At the r2SCAN meta-GGA level, Sm2As4O9 (space group No. 2) (remark: 4f levels left out) shows a calculated direct band gap of 3.76 eV.
According to HSE06 hybrid DFT, C42H24N4 (space group No. 2) has a calculated direct band gap of 0.87 eV and a calculated E_g (with SOC) of 0.85 eV.
According to HSE06 hybrid DFT, IrSbTe (space group No. 198) has a calculated direct band gap of 1.61 eV and a calculated E_g (with SOC) of 1.22 eV.
According to r2SCAN meta-GGA, Sr(N3)2 (space group Fddd) has a calculated direct band gap of 4.16 eV.
According to HSE06 hybrid DFT, SnBr2F2 (space group No. 15) has a calculated direct band gap of 3.69 eV and a calculated E_g (with SOC) of 3.60 eV.
According to HSE06 hybrid DFT, Rb2Y2UTe6 (space group No. 12) has a calculated direct band gap of 1.98 eV.
According to HSE06 hybrid DFT, GdYO3 (space group Pnma) has a calculated direct band gap of 6.16 eV.
At the r2SCAN+rVV10 level, Na2ZrBr6 (space group No. 162) shows a calculated direct band gap of 3.14 eV.
According to r2SCAN meta-GGA, K6Li4Ba5Mg5H30 (space group No. 160) has a calculated direct band gap of 2.27 eV.
According to HSE06 hybrid DFT, C13H9Cl2NO3S (space group P-1) has a calculated direct band gap of 4.60 eV and a calculated E_g (with SOC) of 4.53 eV.
At the HSE06 hybrid DFT level, C12H15CuN3O5 (space group No. 2) shows a calculated direct band gap of 4.05 eV.
According to HSE06 hybrid DFT, Cu2MnI4 (space group No. 121) has a calculated direct band gap of 3.28 eV.